First-principles data

With r2SCAN+SOC, we obtain for valence-band holes in monoclinic ordered ZrTe0.5S1.5 (C2/m) (remark: The undoped crystal's own electrons and holes change the coefficient by 10 μV/K or more up to 10¹⁹ per cm³ at 300 K, up to 10²⁰ at 600 K and up to 10²⁰ at 900 K, and the second set's often at heavier doping and lower temperature too. Those values hang on the gap, and on giving electrons and holes the same relaxation time. r2SCAN usually makes a gap too narrow. HSE06 gives these bands a gap of 0.39 eV) a Seebeck coefficient at 900 K and a carrier concentration of 1e+18 cm⁻³ of 61 μV/K, a Seebeck coefficient at 900 K and a carrier concentration of 1e+19 cm⁻³ of 67 μV/K, a Seebeck coefficient at 900 K and a carrier concentration of 1e+20 cm⁻³ of 100 μV/K and a Seebeck coefficient at 900 K and a carrier concentration of 1e+21 cm⁻³ of 34 μV/K.
With r2SCAN+rVV10, we obtain for tetragonal ordered SrTe0.2Se0.8 (I4/m) a ΔE_hull of 18 meV/atom, a crystal binding energy relative to isolated atoms of 4.60 eV per atom, a theoretical density of 4.61 g cm⁻³ and a formation energy E_f calculated with spin–orbit coupling (SOC) of -2.298 eV per atom.
Calculations on the (Sn_In–V_In) defect complex in zinc-blende indium monophosphide (F-43m) with DFT-r2SCAN (remark: Sn_In–v_In(0) can rearrange into a lower defect; Sn_In–v_In can rearrange into a lower defect; v_In can rearrange into a lower defect) yield an Eb for Sn_In (q = +1) + V_In (q = -1) ⇌ (Sn_In-V_In) (q = 0) (energy cost of separating the pair) of 0.47 eV.
Calculations on monoclinic yttrium nickel manganite (Y2NiMnO6) (P2_1/c) with r2SCAN+U yield a one-dimensional r.m.s. amplitude of vibration of yttrium atoms at 298 K of 0.065 Å, a one-dimensional r.m.s. amplitude of vibration of nickel atoms at 298 K of 0.061 Å, a one-dimensional r.m.s. amplitude of vibration of manganese atoms at 298 K of 0.053 Å and a one-dimensional r.m.s. amplitude of vibration of oxygen atoms at 298 K of 0.072 Å.
Calculations on 2H-barium nickel trioxide with r2SCAN+U yield a calculated minimum vertical gap between the valence and conduction bands of 2.00 eV.
Calculations on NiAuSe2 (R-3m) with DFT-r2SCAN yield a g(EF) of 0.29 per eV per atom.
Calculations on Eu2GeOsO8 (C2) (at 600 K) with DFT-r2SCAN yield a 50% thermal conductivity accumulation frequency at 100 nm grain size of 62 cm⁻¹ and a 90% thermal conductivity accumulation frequency at 100 nm grain size of 147 cm⁻¹.
Calculations on monoclinic thallium cobalt tantalum sulfide TlCoTaS3 (P2_1/m) with DFT-r2SCAN yield a saturation magnetization of 0.12 T and a spin polarization at EF of -27 %.